Simulation summary

Task: estimate the DFT-HSE06 result for GeN4SiZn2 [No. 121].
Answer: computed band gap E_g 3.22 eV

Task: estimate the r2SCAN+rVV10 result for aluminum thiophosphate [No. 112] (at 600 kelvin).
Answer: cutoff frequency for 50% of the phonon heat transport 194 cm⁻¹ and cutoff frequency for 90% of the phonon heat transport 325 cm⁻¹

Task: estimate the r2SCAN+U, at the ground state's structure result for AlLa3O6 [No. 36].
Answer: Ce(III) 5d level depth below E_C (est.) 0.50 eV

Task: estimate the r2SCAN+rVV10 result for Ni3Sn4(100) on ZnGeN2(120).
Answer: shortest film–substrate distance 1.83 Å